Simulation summary

I4/mmm Pt2Si(100) on Cc BiScO3(010) by r²SCAN+rVV10 with HSE06 band edges (remark: this method failed a lab check: a barrier's change between two metals on one substrate) → barrier height Φ_Bn 1.16 eV, barrier height Φ_Bp 2.42 eV
WP2 on top of β-Ga2O3 (010) by r²SCAN with HSE06 band edges (remark: this method failed its lab check) → barrier height Φ_Bn 0.68 eV, barrier height Φ_Bp 3.51 eV
SrMg (100) deposited on MgO (100) by r²SCAN+rVV10 with HSE06 band edges (remark: this method failed a lab check: a barrier's change between two metals on one substrate) → barrier height Φ_Bn 2.46 eV, barrier height Φ_Bp 4.23 eV
Pt3Si on SiGe(110) by r²SCAN with HSE06 band edges → barrier height Φ_Bn 0.818 eV, barrier height Φ_Bp 0.217 eV
Se-doped NiSi(101)/Si(111) interface (Se on Si site), 1.95×10¹⁴ per cm² by HSE06 (remark: an idealized interface; the same calculation in r2SCAN failed its lab check) → electron Schottky barrier height 0.42 eV, valence-band Schottky barrier 0.74 eV
IrSi on top of α-Ga2O3 (11-20) by r²SCAN with HSE06 band edges (remark: this method failed its lab check) → barrier height Φ_Bn 0.64 eV, barrier height Φ_Bp 3.98 eV
P63/mmc Pt2B(10-10) on P-1 Ca2V2O7(001) by r²SCAN+rVV10 with HSE06 band edges (remark: this method failed a lab check: a barrier's change between two metals on one substrate) → barrier height Φ_Bn 0.74 eV, barrier height Φ_Bp 3.77 eV
Ir (001)/MgF2 (110) (rutile type) by r²SCAN+rVV10 with HSE06 band edges → barrier height Φ_Bn 3.56 eV
ZrGe2 (001) deposited on RuAl2 (111) by r²SCAN+rVV10 with HSE06 band edges (remark: this method failed a lab check: a barrier's change between two metals on one substrate) → barrier height Φ_Bn 0.89 eV, barrier height Φ_Bp -0.30 eV
Co2AlSi2 (11-20) deposited on monoclinic ZrO2 (11-1) by r²SCAN+rVV10 with HSE06 band edges (remark: this method failed a lab check: a barrier's change between two metals on one substrate) → barrier height Φ_Bn 1.31 eV, barrier height Φ_Bp 3.89 eV
Cd (0001) deposited on AgCuS (001) by r²SCAN+rVV10 with HSE06 band edges (remark: this method failed a lab check: a barrier's change between two metals on one substrate) → barrier height Φ_Bn 0.81 eV, barrier height Φ_Bp 0.32 eV
NiSb (0001) deposited on Cu2CdSiSe4 (010) by r²SCAN+rVV10 with HSE06 band edges (remark: this method failed a lab check: a barrier's change between two metals on one substrate) → barrier height Φ_Bn 0.36 eV, barrier height Φ_Bp 1.21 eV
I4/mmm MoSi2(001) on Pnma Sr3GeO(010) by r²SCAN+rVV10 with HSE06 band edges (remark: this method failed a lab check: a barrier's change between two metals on one substrate) → barrier height Φ_Bn 1.09 eV, barrier height Φ_Bp -0.43 eV
Ir (111)/ZrSe2 monolayer contact by r²SCAN+rVV10 with HSE06 band edges (remark: the sheet didn't stay whole; this method failed a lab check: a barrier's change between two contacts, against spectra) → barrier height Φ_Bn 0.516 eV, barrier height Φ_Bp 0.526 eV
PtSi on top of Si (110), with Mg segregated at the interface by r²SCAN with HSE06 band edges (remark: this method failed its lab check) → barrier height Φ_Bn 0.58 eV, barrier height Φ_Bp 0.54 eV
MoP (0001) deposited on MnO2 (110) by r²SCAN+rVV10 with HSE06 band edges (remark: this method failed a lab check: a barrier's change between two metals on one substrate) → barrier height Φ_Bn 0.15 eV, barrier height Φ_Bp 1.63 eV